{"compound": "RuAl2(001) (Fddd) on top of HgF2(111) (Fm-3m)", "method": "r²SCAN+rVV10 with HSE06 band edges", "valence offset (film less substrate) [eV]": 2.79, "conduction offset (film less substrate) [eV]": 0.898}
{"compound": "ZnF2(110) (P42/mnm) on top of CdTe(100) (F-43m), lattice match 2", "method": "r²SCAN+rVV10 with HSE06 band edges", "valence offset (film less substrate) [eV]": -3.88, "conduction offset (film less substrate) [eV]": 0.981}
{"compound": "Fd-3m C(100) on Pmc21 AlGaN2(110) [wurtzite (10-10)]", "method": "r²SCAN+rVV10 with HSE06 band edges", "valence offset (film less substrate) [eV]": 1.50, "conduction offset (film less substrate) [eV]": 2.42}
{"compound": "Ta3N5(110) (Cmcm) on top of WSe2(0001) (P63/mmc)", "method": "r²SCAN+rVV10 with HSE06 band edges", "valence offset (film less substrate) [eV]": -0.719, "conduction offset (film less substrate) [eV]": 0.101}
{"compound": "ScVO4(100) (I41/amd) on top of LuVO4(100) (I41/amd)", "method": "r²SCAN+rVV10 with HSE06 band edges", "valence offset (film less substrate) [eV]": 0.154, "conduction offset (film less substrate) [eV]": -0.128}
{"compound": "Ia-3 Gd2O3(110) on Pnma Sb2S3(100)", "method": "r²SCAN+rVV10 with HSE06 band edges", "remark": "4f levels left out", "valence offset (film less substrate) [eV]": -1.52, "conduction offset (film less substrate) [eV]": 2.09}
{"compound": "ZnSiO3(100) (C2/c) on top of NbBO4(110) (I41/amd), lattice match 2", "method": "r²SCAN+rVV10 with HSE06 band edges", "valence offset (film less substrate) [eV]": 2.86, "conduction offset (film less substrate) [eV]": 4.11}
{"compound": "AlP(110) (F-43m) on top of KNdS2(10-14) (R-3m)", "method": "r²SCAN+rVV10 with HSE06 band edges", "remark": "4f levels left out", "valence offset (film less substrate) [eV]": 0.408, "conduction offset (film less substrate) [eV]": -0.399}
{"compound": "P-31m CaSb2O6(10-12) on F-43m GaP(100)", "method": "r²SCAN+rVV10 with HSE06 band edges", "valence offset (film less substrate) [eV]": -3.78, "conduction offset (film less substrate) [eV]": -1.19}
{"compound": "Fm-3m ZrO2(110) on P-4m2 AlGaAs2(100) [zincblende (110)]", "method": "r²SCAN+rVV10 with HSE06 band edges", "valence offset (film less substrate) [eV]": -3.58, "conduction offset (film less substrate) [eV]": -0.339}
{"compound": "P42/mnm SnO2(100) on R-3c Al2O3(01-12), fit 2", "method": "r²SCAN+rVV10 with HSE06 band edges", "valence offset (film less substrate) [eV]": 0.765, "conduction offset (film less substrate) [eV]": -4.58}
{"compound": "ZnTe(110) (F-43m) on top of TaRuSb(110) (F-43m)", "method": "r²SCAN+rVV10 with HSE06 band edges", "valence offset (film less substrate) [eV]": -0.873, "conduction offset (film less substrate) [eV]": -0.0858}
{"compound": "FeAs2(101) (Pnnm) on top of PbZrO3(001) (Pbam)", "method": "r²SCAN+rVV10 with HSE06 band edges", "valence offset (film less substrate) [eV]": 1.82, "conduction offset (film less substrate) [eV]": -0.39}
{"compound": "Cu2HgSiTe4(001) (I-42m) on top of BaSnO3(100) (Pm-3m)", "method": "r²SCAN+rVV10 with HSE06 band edges", "valence offset (film less substrate) [eV]": 1.72, "conduction offset (film less substrate) [eV]": -0.174}
{"compound": "Cu3TaS4(110) (P-43m) on top of LaFeO3(100) (Pnma)", "method": "r²SCAN+rVV10 with HSE06 band edges", "valence offset (film less substrate) [eV]": 1.44, "conduction offset (film less substrate) [eV]": 0.63}
{"compound": "ZnGa2O4(100) (Fd-3m) on top of BaTiO3(100) (P4mm)", "method": "r²SCAN+rVV10 with HSE06 band edges", "valence offset (film less substrate) [eV]": -1.74, "conduction offset (film less substrate) [eV]": -0.601}
{"compound": "YInO3(11-20) (P63cm) on top of GaAs(110) (F-43m)", "method": "r²SCAN+rVV10 with HSE06 band edges", "valence offset (film less substrate) [eV]": -2.49, "conduction offset (film less substrate) [eV]": -0.218}
{"compound": "F-43m GaSb(110) on I-43d Bi4Si3O12(110)", "method": "r²SCAN+rVV10 with HSE06 band edges", "valence offset (film less substrate) [eV]": 2.98}
{"compound": "C2/m SrBi2O4(100) on P42/mnm GeO2(100)", "method": "r²SCAN+rVV10 with HSE06 band edges", "valence offset (film less substrate) [eV]": 3.35, "conduction offset (film less substrate) [eV]": 3.14}
{"compound": "Ag2SeO4(001) (Fddd) on top of Na3OCl(100) (Pm-3m)", "method": "r²SCAN+rVV10 with HSE06 band edges", "valence offset (film less substrate) [eV]": -0.27, "conduction offset (film less substrate) [eV]": -1.90}
{"compound": "P-3m1 SrMg2As2(10-11) on Pnma GeS(100)", "method": "r²SCAN+rVV10 with HSE06 band edges", "valence offset (film less substrate) [eV]": 0.47, "conduction offset (film less substrate) [eV]": 0.64}
{"compound": "P-4m2 Ga2AsP(100) [zincblende (110)] on I-42d ZnGeAs2(110)", "method": "r²SCAN+rVV10 with dielectric-dependent hybrid r²SCAN band edges", "remark": "not checked against measurements", "valence offset (film less substrate) [eV]": -0.31, "conduction offset (film less substrate) [eV]": 0.56}
{"compound": "Si(110) (Fd-3m) on top of KNdTe2(10-14) (R-3m)", "method": "r²SCAN+rVV10 with HSE06 band edges", "remark": "4f levels left out", "valence offset (film less substrate) [eV]": -0.0875, "conduction offset (film less substrate) [eV]": -0.561}
{"compound": "P-4m2 InGaAs2(112) [zincblende (110)] on I-42d ZnSnP2(110), fit 3", "method": "r²SCAN+rVV10", "remark": "not checked against measurements", "valence offset (film less substrate) [eV]": 0.37, "conduction offset (film less substrate) [eV]": -0.68}